compound; symmetry; case; functional; result
TiGe; Cmcm, No. 63; -; PBEsol+DMFT; γ 2.592 mJ/(mol K²)
plutonium monoselenide (PuSe); R-3m, No. 166; -; r²SCAN; "energy above the ground-state hull 0.0 meV atom⁻¹; cohesion energy 4.82 eV atom⁻¹; N(E_F) 0.70 per eV per atom; unrenormalised electronic heat capacity coefficient 3.28 mJ/(mol K²); density 10.51 g/cm³; formation energy with SOC -1.880 eV atom⁻¹"
NbSn; I4/mmm; +0.8% uniaxial strain along [001]; PBEsol+DMFT; γ 4.456 mJ/(mol K²)
Na5PuO6; C2/m, No. 12; -; r²SCAN; "molar heat capacity at constant volume at 50 K 37 J/(mol K); molar heat capacity at constant volume at 100 K 110 J/(mol K); molar heat capacity at constant volume at 200 K 208 J/(mol K); molar heat capacity at constant volume at 298 K 248 J/(mol K); molar heat capacity at constant volume at 600 K 284 J/(mol K); molar heat capacity at constant volume at 1000 K 294 J/(mol K)"
SrCuSb; I41md; -; r2SCAN+rVV10; "energy above the ground-state hull 59 meV atom⁻¹; cohesion energy 3.73 eV atom⁻¹; N(E_F) 0.17 per eV per atom; unrenormalised electronic heat capacity coefficient 1.23 mJ/(mol K²); density 5.84 g/cm³; formation energy with SOC -0.770 eV atom⁻¹"
CsLi2TlTiO4; Ima2, No. 46; -; r2SCAN+rVV10, quasi-harmonic to first order, at constant pressure, with the electrons' part, if any; C_P (r²SCAN, T = 300 K) 184.5 J/(mol K)
Rb2BaInAs2; Pmc21, No. 26; -; r2SCAN+rVV10; "energy above the ground-state hull 39 meV atom⁻¹; cohesion energy 2.87 eV atom⁻¹; N(E_F) 0.23 per eV per atom; unrenormalised electronic heat capacity coefficient 3.24 mJ/(mol K²); density 4.69 g/cm³"
Ni5InSe; P4/mmm, No. 123; -; r²SCAN; "energy above the ground-state hull 118 meV atom⁻¹; cohesion energy 4.10 eV atom⁻¹; N(E_F) 0.62 per eV per atom; unrenormalised electronic heat capacity coefficient 10.15 mJ/(mol K²); density 8.92 g/cm³"